Computed values

orthorhombic ErRhSi in Pnma | r2SCAN meta-GGA | isochoric heat capacity (50 K) 21.9 J/(mol K) | isochoric heat capacity (100 K) 45.3 J/(mol K) | isochoric heat capacity (200 K) 63.6 J/(mol K) | isochoric heat capacity (298 K) 69.3 J/(mol K) | isochoric heat capacity (600 K) 73.5 J/(mol K) | isochoric heat capacity (1000 K) 74.4 J/(mol K)
trigonal GaMn8Ta3 in P3m1 | r2SCAN meta-GGA | energy above hull 60 meV/atom | cohesive energy 4.44 eV/atom | states at Fermi level 0.58 per eV per atom | unenhanced Sommerfeld coefficient 16.4 mJ/(mol K²) | density 10.62 g/cm³ | formation energy with spin-orbit coupling -0.066 eV/atom
amorphous Se52Si21Te27 | r2SCAN+rVV10 (remark: a learned potential made the glass) | vibrational entropy at 300 K 4.87 k_B per atom | zero-point energy 31.6 meV/atom
orthorhombic Co2Se in Cmcm | r2SCAN+rVV10 | energy above hull 134 meV/atom | cohesive energy 4.30 eV/atom | states at Fermi level 0.75 per eV per atom | unenhanced Sommerfeld coefficient 5.31 mJ/(mol K²) | density 6.97 g/cm³
monoclinic GeNiSiZr2 in C2/m | r2SCAN meta-GGA | energy above hull 27 meV/atom | cohesive energy 5.81 eV/atom | states at Fermi level 0.61 per eV per atom | unenhanced Sommerfeld coefficient 7.20 mJ/(mol K²) | density 6.90 g/cm³
tetragonal HfMnO6Sr2 in I4/m | r2SCAN+U | isochoric heat capacity (50 K) 35 J/(mol K) | isochoric heat capacity (100 K) 92 J/(mol K) | isochoric heat capacity (200 K) 163 J/(mol K) | isochoric heat capacity (298 K) 198 J/(mol K) | isochoric heat capacity (600 K) 233 J/(mol K) | isochoric heat capacity (1000 K) 243 J/(mol K)
orthorhombic AgZn4 in Immm | r2SCAN meta-GGA | energy above hull 37 meV/atom | cohesive energy 1.75 eV/atom | states at Fermi level 0.24 per eV per atom | unenhanced Sommerfeld coefficient 2.80 mJ/(mol K²) | density 8.29 g/cm³
orthorhombic AuCuZr2 in Pmma | r2SCAN meta-GGA | energy above hull 45 meV/atom | cohesive energy 5.02 eV/atom | states at Fermi level 0.56 per eV per atom | unenhanced Sommerfeld coefficient 5.28 mJ/(mol K²) | density 9.79 g/cm³ | formation energy with spin-orbit coupling -0.363 eV/atom
tetragonal P4SiSnZn2 in I-4 | r2SCAN meta-GGA | isochoric heat capacity (50 K) 39.2 J/(mol K) | isochoric heat capacity (100 K) 88.0 J/(mol K) | isochoric heat capacity (200 K) 148.8 J/(mol K) | isochoric heat capacity (298 K) 172.8 J/(mol K) | isochoric heat capacity (600 K) 192.0 J/(mol K) | isochoric heat capacity (1000 K) 196.8 J/(mol K)
Ti2HfMoSe8 in Cm | PBEsol+DMFT | electronic heat capacity coefficient γ 12.68 mJ/(mol K²)
Pt2Ni in I4/mmm, (001) surface, 5.5 Å film | PBEsol+DMFT | electronic heat capacity coefficient γ 22.416 mJ/(mol K²)
trigonal MoS4Se2Ta2 in P3m1 | r2SCAN+rVV10 | energy above hull 8 meV/atom | cohesive energy 5.54 eV/atom | states at Fermi level 0.41 per eV per atom | unenhanced Sommerfeld coefficient 8.73 mJ/(mol K²) | density 6.68 g/cm³ | formation energy with spin-orbit coupling -1.046 eV/atom
orthorhombic AlN2Sc in Pna2_1 | r2SCAN, harmonic, at constant volume | harmonic heat capacity at 298 K by r2SCAN 67.2 J/(mol K)
MgZrIrIn in F-43m | r2SCAN meta-GGA | isochoric heat capacity (50 K) 30.4 J/(mol K) | isochoric heat capacity (100 K) 62.8 J/(mol K) | isochoric heat capacity (200 K) 86.4 J/(mol K) | isochoric heat capacity (298 K) 93.2 J/(mol K) | isochoric heat capacity (600 K) 98.0 J/(mol K) | isochoric heat capacity (1000 K) 99.2 J/(mol K)
hexagonal Ga3SiSr2 in P-6m2 | r2SCAN meta-GGA | energy above hull 33 meV/atom | cohesive energy 3.37 eV/atom | states at Fermi level 0.36 per eV per atom | unenhanced Sommerfeld coefficient 5.16 mJ/(mol K²) | density 4.61 g/cm³
rhombohedral Ga4IrRu2Sr in R-3m | r2SCAN meta-GGA | energy above hull 109 meV/atom | cohesive energy 4.49 eV/atom | states at Fermi level 0.48 per eV per atom | unenhanced Sommerfeld coefficient 9.12 mJ/(mol K²) | density 8.87 g/cm³ | formation energy with spin-orbit coupling -0.378 eV/atom
rhombohedral CoHgS2 in R-3m | PBEsol+DMFT | electronic heat capacity coefficient γ 7.120 mJ/(mol K²)
tetragonal Ga3Nb2 in P4/m | r2SCAN meta-GGA | energy above hull 65 meV/atom | cohesive energy 4.61 eV/atom | states at Fermi level 0.47 per eV per atom | unenhanced Sommerfeld coefficient 5.60 mJ/(mol K²) | density 8.08 g/cm³
monoclinic Ge2NiPt in P2_1/m | r2SCAN, harmonic, at constant volume | harmonic heat capacity at 298 K by r2SCAN 94.4 J/(mol K)
monoclinic AgSe6Tl3U2 in C2/m | r2SCAN+rVV10 | energy above hull 26 meV/atom | cohesive energy 4.18 eV/atom | states at Fermi level 0.17 per eV per atom | unenhanced Sommerfeld coefficient 4.8 mJ/(mol K²) | density 8.17 g/cm³ | formation energy with spin-orbit coupling -0.954 eV/atom
La3Pd8In in R3m | r2SCAN meta-GGA | energy above hull 68 meV/atom | cohesive energy 4.69 eV/atom | states at Fermi level 0.53 per eV per atom | unenhanced Sommerfeld coefficient 15.1 mJ/(mol K²) | density 9.77 g/cm³
ZrBe13 in Fm-3c | r2SCAN meta-GGA | energy above hull 0.0 meV/atom | cohesive energy 4.15 eV/atom | states at Fermi level 0.19 per eV per atom | unenhanced Sommerfeld coefficient 6.2 mJ/(mol K²) | density 2.77 g/cm³; vs measured: density 2.72 g/cm³ (X-ray)
rhombohedral GdLa4Se5 in R-3m | r2SCAN+rVV10 | energy above hull 6 meV/atom | cohesive energy 5.70 eV/atom | states at Fermi level 0.58 per eV per atom | unenhanced Sommerfeld coefficient 13.7 mJ/(mol K²) | density 6.73 g/cm³
tetragonal S2ScY in P4/mmm | DFT-LDA | mean linear thermal expansion coefficient at 300 K 11.57 10⁻⁶/K | mean Grüneisen parameter at 300 K 1.898 | heat capacity at constant pressure at 300 K 93.24 J/(mol K) | entropy at 298.15 K 112.36 J/(mol K)